DFT (PBEsol) predicts that C3 Mo2 N1 Ti2 in R-3m has a cell volume (hexagonal axes, 24 atoms) of 236.9 Å³.

DFT (r2SCAN) gives CaMg3Zn12S16 in I-43m a cell volume of 1327 Å³ and a number of formula units Z of 2.

r2SCANh gives Zn8Ge8Te7SeO48 in P312 a cell volume (Z = 1) of 762.5 Å³.

GFN1-xTB (tight binding) predicts that Co1 Ni1 Si4 in Pmmn (remark: doubtful: it relaxed to a cell whose proportions differ from the given one's by over 8%) has a cell volume of 173.7 Å³ and a number of atoms in the cell of 12.

EAM (force field) predicts that L12 PdCu$_3$ has a cell volume (Z = 1) of 50.67 Å³ and a volume per atom of 12.67 Å³.

r2SCAN0 predicts that Ca1 F9 Na1 Y2 in I4/mmm has a cell volume (Z = 8) of 1362 Å³.

hybrid DFT (HSE06) gives W6PdIr in Pm-3 a cell volume of 123.6 Å³ and a number of formula units Z of 1.

DFT (r2SCAN) gives C3 Mo2 Sc2 in C2/m a cell volume of 182.1 Å³ and a number of atoms in the cell of 14.

DFT (r2SCAN) predicts that Ba3 Pt2 Sn7 in Cmmm has a cell volume (Z = 2) of 690.0 Å³ and a volume per atom of 28.75 Å³.

DFT (r2SCAN) gives Ba2SrSn3O9 in P4/mmm a cell volume of 207.9 Å³ and a number of formula units Z of 1.

rev-vdW-DF2 predicts that Br2 Sb2 Zn1 in R-3m has a cell volume (hexagonal axes) of 454.1 Å³, a number of formula units Z of 3 and a volume per atom of 30.27 Å³.

GFN1-xTB (tight binding) predicts that C1 Si5 in P2/m has a cell volume (12 atoms) of 214.6 Å³.

DFT-LDA predicts that Al2 As1 Ga1 P2 in Imm2 has a cell volume of 249.8 Å³, a number of atoms in the cell of 12 and a volume per atom of 20.81 Å³.

DFT (r2SCAN) gives Hg2ZnS3 in Cmc21 a cell volume of 566.9 Å³ and a number of formula units Z of 4.

PET-OMat-S (machine-learned potential) gives ZrAlGe in P-62m a cell volume (9 atoms) of 161.5 Å³.

r2SCAN+rVV10 predicts that C20H18OS in P21 has a cell volume (80 atoms) of 731.2 Å³.

MS0 gives Ca1 Sr1 Te4 in P4/nbm a cell volume of 403.6 Å³ and a number of formula units Z of 2.

rVV10 predicts that C3 Ge2 in Imma has a cell volume of 259.3 Å³ and a number of formula units Z of 4.

DFT (r2SCAN) predicts that B2 scandium phosphide has a cell volume (2 atoms) of 35.25 Å³ and a volume per atom of 17.62 Å³.

DFT (PBE) predicts that Fe6 Lu1 Sn6 in P6/mmm has a cell volume of 225.4 Å³ and a number of formula units Z of 1.

DFT (PBEsol) gives Nd2 Pt1 Si3 in Fmmm a cell volume of 978.2 Å³ and a number of formula units Z of 8.

PET-OMAD-S (machine-learned potential) predicts that Al3B5N5As3 in P3m1 has a cell volume (Z = 1) of 169.7 Å³.

BLYP predicts that cubic barium titanate has a cell volume (Z = 1) of 67.67 Å³.

DFT (r2SCAN) gives La1 S2 Tl1 in R3m a cell volume (hexagonal axes, Z = 3) of 355.2 Å³ and a volume per atom of 29.60 Å³.